Computed values

compound & symmetry & method & remark & result \\
\hline
TiWC & P3m1 & revPBE & - & unit-cell volume 38.29 Å³; number of formula units Z 1 \\
Au$_{2}$CuIn$_{2}$Pd & P-4m2 & r²SCAN & - & unit cell volume (Z = 1) 120.2 Å³; volume per atom 20.04 Å³ \\
Ba$_{2}$MoO$_{6}$Ta & Pmma & r²SCAN & - & unit-cell volume 275.0 Å³; number of atoms in the cell 20 \\
ordered Hf$_{0.5}$Zr$_{0.25}$Ti$_{0.25}$Ir$_{2}$Zn & Imm2 & PBEsol & - & cell volume 478.4 Å³; number of atoms in the cell 32 \\
Hf2Fe2CoRhAl2 & P-4m2 & r²SCAN & - & unit cell volume (8 atoms) 110.6 Å³ \\
Mo$_{5}$Si$_{8}$Ta$_{3}$ & Pmm2 & PET-OMat-S (machine-learned potential) & - & conventional cell volume (16 atoms) 245.5 Å³ \\
F$_{2}$GaMoO & P4/mmm & r²SCAN & - & unit-cell volume (Z = 1) 70.26 Å³ \\
O$_{8}$Rh$_{3}$Sc$_{2}$ & C2/m & r²SCAN & - & conventional cell volume 297.2 Å³; number of atoms in the cell 26 \\
C$_{8}$H$_{5}$ClN$_{4}$ & P-1 & r²SCAN+rVV10 & - & conventional cell volume (36 atoms) 390.2 Å³; volume per atom 10.84 Å³ \\
rhombohedral zinc germanate & - & r²SCAN+rVV10 & - & conventional cell volume (hexagonal axes) 1657 Å³; number of formula units Z 18; volume per atom 13.15 Å³ \\
Li3GaIn2O6 & C2/m & PBE & - & cell volume (Z = 2) 260.4 Å³ \\
fluorite-type CrO2 & Fm-3m & r²SCAN & - & volume of the unit cell 102.0 Å³; number of atoms in the cell 12 \\
AlPt$_{2}$Te$_{6}$ & P-31m & r²SCAN+D4 & - & cell volume V 239.5 Å³; number of formula units Z 1; volume per atom 26.61 Å³ \\
C$_{4}$HfSi$_{3}$ & P3m1 & MACE-MPA-0 (machine-learned potential) & - & cell volume V 96.15 Å³; number of atoms in the cell 8; volume per atom 12.02 Å³ \\
Ge$_{2}$Si$_{2}$TaW & Amm2 & r²SCAN+SOC & - & cell volume V 176.8 Å³; number of atoms in the cell 12 \\
Au$_{3}$GeP$_{7}$ & P2$_{1}$/m & r²SCAN & - & cell volume (Z = 2) 409.6 Å³ \\
Lu & P63/mmc & PBEsol & - & unit cell volume (2 atoms) 55.04 Å³ \\
CaMnPH & P63mc & MACE-MPA-0 (machine-learned potential) & not the ground state & volume of the unit cell (8 atoms) 134.2 Å³; volume per atom 16.78 Å³ \\
InNi$_{3}$ & Pm-3m & PBEsol & - & conventional cell volume 49.96 Å³; number of atoms in the cell 4 \\
B2 LuIr & Pm-3m & r²SCAN & - & unit cell volume 37.30 Å³; number of atoms in the cell 2 \\
AuC$_{2}$PV$_{4}$ & P-6m2 & r²SCAN & - & volume of the unit cell (8 atoms) 93.85 Å³ \\
AgGaTe2 & I-42d & PBEsol & - & volume of the conventional unit cell (16 atoms) 477.2 Å³ \\
Br$_{2}$HIn & I4/mcm & LDA & doubtful: it relaxed to a cell whose proportions differ from the given one's by over 8% & cell volume V (16 atoms) 380.9 Å³; volume per atom 23.81 Å³ \\
Pu2Cl3F & C2/m & r²SCAN+rVV10 & - & volume of the conventional unit cell 591.1 Å³; number of formula units Z 4 \\